Simulation summary

crystal; symmetry; case; measured; functional; remark; result
β-stannous sulfide; -; -; SnS (herzenbergite, GeS type, Pnma): density = 5.197 g/cm³ (298 K, X-ray diffraction); r2SCAN+rVV10; -; density 5.25 g/cm³
SiNF; No. 29; -; -; r²SCAN; -; "density 2.82 g/cm³; energy above competing phases -28 meV/atom; cohesive energy 5.63 eV/atom"
Cu4Bi2O; No. 4; -; -; r2SCAN+rVV10; -; "density 9.06 g/cm³; energy above competing phases 91 meV/atom; cohesive energy 3.73 eV/atom; states at Fermi level 0.24 per eV per atom"
Mo3Si glass; -; -; -; r²SCAN; a learned potential made the glass; "density 8.642 g/cm³; mean coordination 12.48; mean bond length 2.812 Å; formation energy -0.004 eV/atom"
ZnAl2SnO6; No. 8; treated as non-magnetic; -; r2SCAN+rVV10; -; "density 5.44 g/cm³; cohesive energy 5.55 eV/atom"
PtSi (platinum monosilicide); No. 140; -; PtSi (MnP type, Pnma): density = 12.4 g/cm³; r²SCAN; -; "density 9.45 g/cm³; cohesive energy 5.78 eV/atom; states at Fermi level 0.151 per eV per atom"
Mn3SnB; Pm-3m; -; -; r²SCAN; -; "density 6.75 g/cm³; cohesive energy 3.95 eV/atom; states at Fermi level 0.48 per eV per atom"
AgCu3Ga2; No. 156; -; -; r²SCAN; -; "density 8.700 g/cm³; mean distance to the nearest neighbour 2.588 Å; lattice constant a 2.758 Å; lattice constant c 12.69 Å; mean distance from the Ga site to its 12 nearest neighbours 2.708 Å"
iron-molybdenum-aluminum-boron glass (67 at.% Fe, 10 at.% Mo, 8 at.% Al and 15 at.% B); -; -; -; r²SCAN; a learned potential made the glass; density 7.31 g/cm³
NaCuHfSe3; Pnma; -; -; r2SCAN+rVV10; -; "density 6.41 g/cm³; energy above competing phases -20 meV/atom; cohesive energy 4.57 eV/atom"
ZnSn2Sb2; Cmc21; -; -; r2SCAN+rVV10; -; "density 5.71 g/cm³; energy above competing phases 19 meV/atom; cohesive energy 2.89 eV/atom; states at Fermi level 0.01 per eV per atom"
Fe6AlSnC2; No. 123; P4/mmm-type order, 67% pairs of dissimilar atoms; -; r²SCAN; -; "density 7.388 g/cm³; mean distance to the nearest neighbour 2.076 Å"